Calculated properties

C15 NdMg₂(110) contact to pyrochlore La₂Zr₂O₇(110)
functional: r2SCAN+rVV10 with HSE06 band edges
remark: this method failed a lab check: a barrier's change between two metals on one substrate; 4f levels left out
Φ_Bn: 1.17 eV
Φ_Bp: 4.37 eV

CrNbF₆ (P1̄, No. 2), at 300 K
functional: r2SCAN+U
heat-carrier mean free path (median): 7.3 nm
κ-weighted median phonon speed: 2.9 km/s
τ_median of heat-conducting phonons: 2.6 ps

AgCu₂Al (P4/mmm, No. 123)
functional: r2SCAN+rVV10
calculated energy band gap: 0.00 eV

Ag₂SbS₃ (Immm, No. 71)
functional: DFT (r2SCAN)
interband part of Im ε(ω) at a photon energy of 3 eV: 16
interband part of Im ε(ω) at a photon energy of 5 eV: 7.0

AgHgBr₃ (Cmc2₁, No. 36)
functional: r2SCAN+rVV10
effective mass of electrons: 0.38 m_0

NaLiCa₂In₂F₁₂ (P3, No. 143)
functional: SevenNet-l3i5 (machine-learned potential)
elastic constant C11: 93.03 GPa
elastic constant C12: 91.48 GPa
elastic constant C13: 55.79 GPa
elastic constant C33: 105.7 GPa
elastic constant C44: 30.03 GPa
maximum phonon frequency at Γ (simulation cell): 421.6 cm⁻¹

InBi₂ (P2₁/m, No. 11)
functional: r2SCAN+rVV10
CIELAB lightness: 85
colour parameter a*: -1
b* (CIELAB color): 3
C* (CIELAB color): 3

melt-quenched amorphous Si₁₇.₇Ta₁₃.₄O₆₈.₉
functional: a learned potential
density: 4.187 g/cc
total atom concentration: 62.692 atoms/nm³
mean coordination of the cations: 4.534

InCr5Se8 (C2/m)
functional: DFT (r2SCAN)
T_Curie: 150 K
magnetic ordering temperature in the mean-field approximation: 253 K
paramagnetic Curie–Weiss temperature: 237 K
magnon bandwidth: 69 meV
spin wave stiffness D: 72 meV Å²
exchange constant A: 1.4 pJ/m

Ga₃AlO₆ (R3̄, No. 148), (011̄2) facet, 2 O termination above GaAl, 2 O and 2 Ga, from the bulk band edges
functional: DFT (r2SCAN)
surface ionization energy: 8.38 eV

Ag–GaP(110) interface
functional: DFT (r2SCAN)
interfacial energy σ: 0.997 J m⁻²

Hf₅TiIn₄ (P4/mmm, No. 123)
functional: DFT (r2SCAN)
indium 5p occupation number per atom: 2.3
normalized first moment of the occupied In 5p projected density of states about E_F: -3.16 eV

PbAlOsO₆ (P312, No. 149)
functional: DFT (r2SCAN)
Os spin moment magnitude (with SOC): 0.42 μ_B

CoNi2Zn4 (I4/mmm)
functional: r2SCAN+SOC
m_orb(Co) for M ∥ [1 1̄ 0]: 0.047 μ_B

Pnnm InS(101) on I-42m Cu2ZnSiTe4(103)
functional: r2SCAN+rVV10
ideal work of separation (W_sep): 0.495 J m⁻²
shortest distance across the interface: 2.20 Å
interfacial dipole: 0.143 eV

BaSr₃Ti₄O₁₂ (I4mm, No. 107), p-type carriers
functional: r2SCAN+SOC
thermoelectric power at 300 K and a carrier density of 1e+18 cm⁻³: 629 μV/K
thermoelectric power at 300 K and a carrier density of 1e+19 cm⁻³: 432 μV/K
thermoelectric power at 300 K and a carrier density of 1e+20 cm⁻³: 244 μV/K
thermoelectric power at 300 K and a carrier density of 1e+21 cm⁻³: 110 μV/K